Calculated properties

r2SCAN meta-GGA run on LiCo2Ge (Fm-3m, no. 225) finished: volume of the unit cell = 170.1 Å³, number of atoms in the cell = 16
r2SCAN+rVV10 run on CrTiV2O10 (P-4m2, no. 115) finished: unit cell volume (Z = 1) = 176.4 Å³
r2SCAN+rVV10 run on Au2PdIn (I-4m2, no. 119) finished: volume of the unit cell = 137.5 Å³, number of formula units Z = 2, volume per atom = 17.19 Å³
DFT-LDA run on In5GaN6 (P2/m, no. 10) finished: unit-cell volume = 143.0 Å³, number of atoms in the cell = 12, volume per atom = 11.92 Å³
MS2 run on Cs2SrCdSb2 (P-4m2, no. 115) finished: cell volume (6 atoms) = 248.2 Å³
GGA-PBEsol run on B4AsBi3 (I-42m, no. 121) finished: cell volume (16 atoms) = 293.6 Å³, volume per atom = 18.35 Å³
GGA-PBEsol run on Ta3WGe3 (R3m, no. 160) finished: unit cell volume (hexagonal axes) = 345.1 Å³, number of formula units Z = 3
Stillinger-Weber (force field) run on Zn2SeTe (Pmm2, no. 25) finished: cell volume V = 307.3 Å³, number of formula units Z = 3, volume per atom = 25.61 Å³
PET-OMAD-S (machine-learned potential) run on CsTlPb2Br6 (Pmn21) finished: unit cell volume = 690.7 Å³, number of atoms in the cell = 20
r2SCAN+rVV10 run on NaYbSe2 (R-3m, no. 166) finished: unit cell volume (hexagonal axes, 12 atoms) = 294.8 Å³, volume per atom = 24.57 Å³
r2SCAN meta-GGA run on KCu2F5 (C2/c, no. 15) finished: unit-cell volume = 447.4 Å³, number of atoms in the cell = 32, volume per atom = 13.98 Å³
r2SCAN+rVV10 run on La2CoGaO6 (Pmma, no. 51) finished: cell volume = 225.0 Å³, number of formula units Z = 2